1. Mg2TlAl (F-43m): rSCAN unit cell volume (16 atoms) 358.2 Å³
2. LuScO₃ (#11): r2SCAN unit-cell volume 119.9 Å³, number of atoms in the cell 10
3. Ba₄Mg₃Ag (#123): PBEsol unit-cell volume 298.4 Å³, number of atoms in the cell 8
4. Ga₃AlIn₂Sb₃As₃ (#1): PBEsol unit cell volume (Z = 1) 329.9 Å³
5. Ca₂CdAsSb (#36): HSE06 unit cell volume 562.7 Å³, number of atoms in the cell 20
6. FeCo₃Ge (#63): SevenNet-l3i5 (machine-learned potential) volume of the unit cell (Z = 4) 230.2 Å³
7. CaHgCdF6 (P42nm): r2SCAN cell volume V 286.7 Å³, number of formula units Z 2
8. TiMoN₂ (#187): PBEsol conventional cell volume 38.56 Å³, number of atoms in the cell 4
9. MgCu5Cd4 (P4/mmm): r2SCAN conventional cell volume 155.5 Å³, number of atoms in the cell 10
10. MnCo (#187): PBEsol volume of the conventional unit cell (Z = 1) 20.01 Å³
11. Zr₂TeI₂ (#194): optB86b-vdW volume of the conventional unit cell (Z = 2) 279.4 Å³
12. NbTi (#221): BLYP cell volume V 36.19 Å³, number of formula units Z 1
13. KYMo₂O₆ (#187): PBE conventional cell volume (10 atoms) 134.8 Å³
14. LiHfRhPb (F-43m): HSE06 cell volume (Z = 4) 269.5 Å³
15. Ca₃Al₂O₆ (#146): HSE06 unit cell volume (hexagonal axes) 1370 Å³, number of atoms in the cell 99, volume per atom 13.84 Å³
16. monoclinic Ga₂S₃ (#9): PBE0 cell volume V 444.8 Å³, number of formula units Z 4
17. SnTeO₅ (#38): PET-OMat-S (machine-learned potential) unit cell volume (Z = 2) 203.7 Å³
18. Ti6V3WSi6 (P312): PBE unit cell volume (16 atoms) 234.7 Å³, volume per atom 14.67 Å³
19. C₄H₇I₂NSe₂ (#9): PBEsol unit-cell volume (Z = 4) 997.4 Å³
20. Sr₄Bi₆O₁₉ (#197): r2SCAN unit cell volume (Z = 2) 917.6 Å³, volume per atom 15.82 Å³
21. Cr2Mn2Fe2GeSi (P-4m2): r2SCAN unit cell volume 103.9 Å³, number of formula units Z 1
22. PbSn₂IF₅ (#8): r2SCAN+rVV10 unit cell volume 348.8 Å³, number of atoms in the cell 18, volume per atom 19.38 Å³
23. Sr₂CdSb₂ (#36): PBEsol unit-cell volume (20 atoms) 650.9 Å³
24. LuMnOTe₂ (#12): PBEsol unit cell volume 407.3 Å³, number of atoms in the cell 20